We ran LDA on Al4Se3Te3 (P2/m, #10) and found that its cell volume is 235.4 Å³ and its number of formula units Z is 1.

We ran r2SCAN on Li12Zr26N39 (P-3, #147) and found that its unit-cell volume (77 atoms) is 928.6 Å³.

We ran r²SCAN+D3(BJ) on HfPtSSe3 (P3m1, #156) and found that its conventional cell volume (Z = 1) is 136.9 Å³ and its volume per atom is 22.82 Å³.

We ran PBEsol on Co3GaAl2In (C2/m, #12) and found that its unit cell volume (14 atoms) is 192.9 Å³ and its volume per atom is 13.78 Å³.

We ran r2SCAN on Os2Be2AlSi (C2, #5) and found that its conventional cell volume is 140.5 Å³, its number of formula units Z is 2 and its volume per atom is 11.71 Å³.

We ran r²SCAN+D3(BJ) on MgCu2F12 (P-4m2, #115) and found that its cell volume V (15 atoms) is 189.9 Å³ and its volume per atom is 12.66 Å³.

When Ag2CdSBr2 (Cmc21) is calculated with r²SCAN+rVV10, the cell volume is 610.8 Å³ and the number of formula units Z is 4.

We ran LDA on TeI2 (P42/mnm) and found that its volume of the conventional unit cell (6 atoms) is 261.0 Å³ and its volume per atom is 43.50 Å³.

When La6In2CN (Fm-3m, #225) is calculated with r2SCAN, the volume of the unit cell (Z = 4) is 1126 Å³.

When Ca2LaTaO6 (R-3) is calculated with r2SCAN, the cell volume V (hexagonal axes, 30 atoms) is 433.6 Å³.

We ran r²SCAN+rVV10 on CsIrGa4Ge2 (P4/mmm, #123) and found that its unit cell volume is 181.1 Å³, its number of atoms in the cell is 8 and its volume per atom is 22.64 Å³.

We ran r2SCAN on Fe3Ag3O4 (R-3m) (remark: not the ground state) and found that its cell volume V (hexagonal axes, 30 atoms) is 471.9 Å³.

When Ba2AgAu4Sb3 (P-4m2, #115) is calculated with r2SCAN, the cell volume (10 atoms) is 259.8 Å³.

We ran PBEsol on Zn2SSe (P-4m2, #115) and found that its volume of the unit cell is 83.14 Å³ and its number of formula units Z is 1.

We ran PBEsol on CaCdPH (P63mc, #186) and found that its unit cell volume is 146.5 Å³ and its number of formula units Z is 2.

We ran PBE on ZrTeO4F2 (Pmmm, #47) and found that its cell volume is 131.8 Å³ and its number of formula units Z is 1.